With PET-OMAD-S (machine-learned potential), we obtain for SnCdSeTe (P3m1) an enthalpy of formation of -0.29 eV atom⁻¹.